Computed values

Y2Ga2Se (R-3m) / DFT (r2SCAN) / volume of the unit cell (hexagonal axes, Z = 3) 334.7 Å³
Pu2MgGe2 (P4/mbm) / DFT (r2SCAN) / volume of the unit cell (10 atoms) 232.3 Å³
tetragonal RhRu<sub>3</sub>Ni<sub>2</sub>Pt<sub>2</sub> (I4mm) / SevenNet-0 (machine-learned potential) / volume of the unit cell (Z = 2) 220.1 Å³
cubic ZnIr<sub>2</sub>W<sub>3</sub>C (Fd-3m) / DFT (PBEsol) / volume of the unit cell (112 atoms) 1488 Å³
CsRbPdH4 (I-4m2) / DFT (r2SCAN) / volume of the unit cell (14 atoms) 325.0 Å³ / volume per atom 23.21 Å³
HfTiCoIn (P4mm) / DFT (PBEsol) / volume of the unit cell 67.28 Å³ / number of atoms in the cell 4
tetragonal Pb<sub>2</sub>RbBr<sub>5</sub> (I4/mcm) / PBE+D3 / volume of the unit cell 1029 Å³ / number of atoms in the cell 32
trigonal ZrHfCl<sub>6</sub> (P31m) / r²SCAN+rVV10 / volume of the unit cell (8 atoms) 208.6 Å³
tetragonal Li<sub>2</sub>BeBr<sub>4</sub> (I-42m) / DFT (PBEsol) / volume of the unit cell 360.5 Å³ / number of atoms in the cell 14 / volume per atom 25.75 Å³
rhombohedral platinum(IV) selenide (R-3m) / r²SCAN+rVV10 / volume of the unit cell (hexagonal axes, Z = 6) 397.2 Å³
BiPd2O4 (P-1) / DFT (r2SCAN) / volume of the unit cell (14 atoms) 180.7 Å³ / volume per atom 12.91 Å³
tetragonal Al<sub>5</sub>Mn<sub>2</sub>Mo (I4/mmm) / SevenNet-l3i5 (machine-learned potential) / volume of the unit cell (16 atoms) 223.0 Å³ / volume per atom 13.94 Å³
orthorhombic hafnium(IV) oxide (Pca2<sub>1</sub>) / DFT (r2SCAN) / volume of the unit cell (Z = 4) 131.7 Å³
trigonal Ga<sub>3</sub>AgY<sub>2</sub> (P3m1) / DFT (r2SCAN) / volume of the unit cell 125.2 Å³ / number of atoms in the cell 6
K2Cd(CN)4 (Fd-3m) / MS2 / volume of the unit cell (88 atoms) 2144 Å³ / volume per atom 24.36 Å³
cubic Bi<sub>2</sub>Pt<sub>3</sub>Se<sub>2</sub> (I2<sub>1</sub>3) / DFT (r2SCAN) / volume of the unit cell 637.6 Å³ / number of formula units Z 4